DFT results

Calculations on Y2Ni4GeP3 (P-4m2) with r2SCAN yield a bulk modulus B of 150 GPa.
Calculations on Co6HfTaTiSi6 (Fmm2) with PET-OMat-S (machine-learned potential) yield a bulk modulus B of 188 GPa.
Calculations on AlTiN2 (P4/mmm) with r2SCAN yield a bulk modulus B of 279 GPa.
Calculations on Y2PtAgAl4 (Amm2) with r2SCAN yield a bulk modulus B of 101 GPa.
With r2SCAN, we obtain for RhSi4 (P3_121) a bulk modulus B of 139 GPa.
Calculations on La5Ga2Si (I4/mcm) with r2SCAN yield a bulk modulus B of 48 GPa.
Calculations on HP-cesium pentaborate with r2SCAN yield a bulk modulus B of 51 GPa.
With r2SCAN, we obtain for Mg5Pd4Zn (P4/mmm) a bulk modulus B of 91 GPa.
With r2SCAN+rVV10, we obtain for silicon arsenide (P6_3/mmc) a bulk modulus B of 38 GPa.
Calculations on Ca2MgAu4Al3 (P-4m2) with r2SCAN yield a bulk modulus B of 80 GPa.
With r2SCAN, we obtain for breithauptite (nickel antimonide) (P6_3/mmc) a bulk modulus B of 125 GPa.
Calculations on RhIr2Pt (P4mm) with r2SCAN yield a bulk modulus B of 322 GPa.
With r2SCAN+rVV10, we obtain for C8H22Br2Si3 (C2/c) a bulk modulus B of 9 GPa.
With MACE-MPA-0 (machine-learned potential), we obtain for IrGaS (Pmn2_1) a bulk modulus B of 95 GPa.
Calculations on Cr3FeAs4 (P2/m) with r2SCAN yield a bulk modulus B of 100 GPa.
Calculations on Pd2Pt5Cu (I4/mmm) with r2SCAN yield a bulk modulus B of 236 GPa.
With r2SCAN, we obtain for Mn2Zr3S8 (C2/m) a bulk modulus B of 59 GPa.
With r2SCAN+rVV10, we obtain for Cd4OS3 (I-42m) a bulk modulus B of 73 GPa.
With r2SCAN, we obtain for silver hexafluoroaluminate (C2/m) a bulk modulus B of 71 GPa.
With r2SCAN, we obtain for coesite (silicon dioxide) (C2/c) a bulk modulus B of 105 GPa. In the lab, it shows a bulk modulus of 96 GPa (coesite, 300 K).
With r2SCAN+rVV10, we obtain for SiBAsO6 (P1) a bulk modulus B of 72 GPa.
Calculations on strontium metavanadate (C2/c) with PET-OMat-S (machine-learned potential) yield a bulk modulus B of 29 GPa.
Calculations on Ga2Al5As4Sb3 (R3m) with N12 yield a bulk modulus B of 62 GPa.
With r2SCAN, we obtain for MoSn2 (P6_222) a bulk modulus B of 126 GPa.
Calculations on SrAuZn2Al (I4mm) with r2SCAN yield a bulk modulus B of 66 GPa.
Calculations on Sc3CoNiPt (I4/mmm) with PBEsol yield a bulk modulus B of 133 GPa.
Calculations on orthorhombic perovskite calcium zirconium sulfide with r2SCAN yield a bulk modulus B of 75 GPa.
With r2SCAN, we obtain for YPt4Zn2Al (R-3m) a bulk modulus B of 137 GPa.
With r2SCAN, we obtain for BaPd2Al (Pmmn) a bulk modulus B of 55 GPa.
Calculations on ordered In0.25Al0.75Te (P6_3mc) with HSE06+D3(BJ) yield a bulk modulus B of 31 GPa.
With r2SCAN, we obtain for Ag2GeS3 (P2_1/c) a bulk modulus B of 39 GPa.
Calculations on Mn2CrTe6 (P-31m) with r2SCAN+rVV10 yield a bulk modulus B of 35 GPa.